Computed values

* trigonal SnGeC4 (P3m1): DFT-LDA conventional cell volume 126.5 Å³, number of formula units Z 2
* zinc-blende BAs: PBE0 volume of the conventional unit cell 108.6 Å³, number of atoms in the cell 8, volume per atom 13.57 Å³
* LaTaO4 (C2/c): PET-OMAD-S (machine-learned potential) volume of the unit cell 333.9 Å³, number of atoms in the cell 24
* 1T-TaS2 (P-3m1): DFT-LDA cell volume V (Z = 1) 53.20 Å³
* trigonal Al2In3Ga3N8 (P3m1): PET-OMAD-S (machine-learned potential) unit cell volume (16 atoms) 202.4 Å³
* Mn3Ta2O8 (I41/a): r2SCAN+D4 volume of the unit cell 1227 Å³, number of atoms in the cell 104
* GaAlIn2As4 (P2/m): GGA-PBEsol volume of the unit cell 167.1 Å³, number of atoms in the cell 8, volume per atom 20.88 Å³
* cubic NaAu3TiTe4 (P-43m): r²SCAN cell volume V (Z = 1) 272.7 Å³
* monoclinic Ru3Ge2 (P2/m): r²SCAN cell volume V (Z = 4) 274.6 Å³
* monoclinic Ba2V3O9 (P2_1): r2SCAN+U unit cell volume (Z = 2) 418.3 Å³
* B2 RuGa: GGA-PBEsol volume of the conventional unit cell (Z = 1) 26.76 Å³, volume per atom 13.38 Å³
* monoclinic Ca2Hg3Cu2 (C2/m): r²SCAN unit cell volume 302.5 Å³, number of formula units Z 2
* FeNiAl2 (P4/mmm): r²SCAN volume of the conventional unit cell 47.56 Å³, number of atoms in the cell 4
* rhombohedral TiSiC2 (R3m): MACE-MPA-0 (machine-learned potential) unit cell volume (hexagonal axes) 141.4 Å³, number of atoms in the cell 12, volume per atom 11.79 Å³
* zinc-blende ZrC: GGA-PBEsol unit cell volume (8 atoms) 128.5 Å³
* tetragonal Cs2Sn2Cl3Br3 (P4mm): GGA-PBE volume of the conventional unit cell 383.3 Å³, number of formula units Z 1